First-principles data

According to PBE0, Ca7Mg4PdO12 (space group No. 156) has a ρ of 3.89 g/cm^3 and a decomposition energy ΔE_d (compound minus competing phases) of 114 meV/atom.

According to DFT-r2SCAN, CaCu3Al2 (space group No. 191) has a ρ of 4.91 g/cm^3, a decomposition energy ΔE_d (compound minus competing phases) of 24 meV/atom, a cohesion energy of 3.78 eV atom⁻¹ and an electronic density of states at the Fermi level N(E_F) of 0.35 per eV per atom.

According to DFT-r2SCAN, AuNiS2 (space group No. 194) has a ρ of 7.676 g/cm^3, an average nearest-neighbor distance of 2.288 angstrom, a cell length a of 3.388 angstrom, a lattice parameter c of 13.92 angstrom and a shortest Au nearest-neighbor distance of 2.298 angstrom.

According to r2SCAN+rVV10, amorphous hafnium lanthanum oxide (Hf0.92La0.08O1.96) (remark: a learned potential made the glass) has a mass density of 9.32 g/cm^3.

According to r2SCAN+rVV10, amorphous AlSiSrHfON (15.5 at.% Al, 11.4 at.% Si, 8.2 at.% Sr, 5.7 at.% Hf, 46.2 at.% O and 13 at.% N) (remark: a learned potential made the glass) has a mass density of 4.20 g/cm^3.

At the DFT-PBEsol level, UPt4Sn (space group F-43m) shows a ρ of 17.57 g/cm^3, an average nearest-neighbor distance of 2.822 angstrom, a cell length a of 7.547 angstrom and a mean separation ⟨d⟩ between platinum and its 6 closest neighbors of 2.668 angstrom.

At the DFT-r2SCAN level, amorphous Co39B23Fe21Zr17 (remark: a learned potential made the glass) shows a mass density of 7.492 g/cm^3 and an energy of formation ΔE_f of -0.118 eV atom⁻¹.

At the r2SCAN+rVV10 level, Mn3AlAs3 (space group No. 136) shows a ρ of 4.73 g/cm^3, a decomposition energy ΔE_d (compound minus competing phases) of 66 meV/atom and a cohesion energy of 3.73 eV atom⁻¹.

At the r2SCAN+rVV10 level, CdIn2GeN4 (space group No. 82) shows a ρ of 6.88 g/cm^3, a decomposition energy ΔE_d (compound minus competing phases) of 43 meV/atom and a cohesion energy of 3.85 eV atom⁻¹.

At the r2SCAN+rVV10 level, amorphous silicon magnesium oxide (Mg/(Si+Mg) = 0.39) (remark: a learned potential made the glass) shows a mass density of 2.616 g/cm^3, a Young's modulus of 79.770 GPa, an average coordination number of the cations of 4.260, an average bond length d_avg of 1.792 angstrom and an energy of formation ΔE_f of -2.966 eV atom⁻¹.

According to DFT-r2SCAN, Nd3TaO7 (space group C2221) has a ρ of 7.46 g/cm^3 and a decomposition energy ΔE_d (compound minus competing phases) of -35 meV/atom.

According to r2SCAN+rVV10, amorphous aluminum zinc silicon oxide (Zn/(Al+Zn+Si) = 0.4, Si/(Al+Zn+Si) = 0.11) (remark: a learned potential made the glass) has a mass density of 3.807 g/cm^3, a Young's modulus of 107.585 GPa, an average coordination number of the cations of 4.220, an average bond length d_avg of 1.850 angstrom and an energy of formation ΔE_f of -2.612 eV atom⁻¹.

At the DFT-r2SCAN level, Ta4Nb4C3 (space group No. 156) (no spin) shows a ρ of 11.42 g/cm^3, a cohesion energy of 7.72 eV atom⁻¹ and an electronic density of states at the Fermi level N(E_F) of 0.594 per eV per atom.

According to DFT-r2SCAN, LuFe2Si2 (space group No. 139) has a ρ of 7.59 g/cm^3, a decomposition energy ΔE_d (compound minus competing phases) of -37 meV/atom, a cohesion energy of 5.15 eV atom⁻¹ and an electronic density of states at the Fermi level N(E_F) of 0.29 per eV per atom.

At the DFT-r2SCAN level, ScWN (space group No. 129) shows a ρ of 10.13 g/cm^3, a decomposition energy ΔE_d (compound minus competing phases) of 176 meV/atom, a cohesion energy of 6.87 eV atom⁻¹ and an electronic density of states at the Fermi level N(E_F) of 0.28 per eV per atom.

At the DFT-HSE06 level, CsK2Cl3 (space group P-3m1) shows a ρ of 2.471 g/cm^3, an average nearest-neighbor distance of 3.251 angstrom, a cell length a of 4.635 angstrom, a lattice parameter c of 11.46 angstrom and a mean Cl-site bond distance (CN = 6) of 3.292 angstrom.